Computed values

crystal & space group & functional & remark & result \\
\hline
chromium vanadium oxide (CrVO$_3$) & R3c, rhombohedral & r2SCAN+U & the magnetic order is undecided & net magnetic moment 0.00 μB per formula unit \\
Mn3Ni2 & P4/mmm & BEEF-vdW & doubtful & net magnetic moment 9.34 μB per formula unit \\
lead copper fluoride (Pb$_2$CuF$_6$) & P2$_1$/c, monoclinic & r2SCAN+rVV10 & - & net moment per formula unit 1.00 μB \\
double perovskite Ba₂ErNbO₆ & - & MVS & other calculations of this phase find no net moment & magnetic moment 3.0 μB per formula unit \\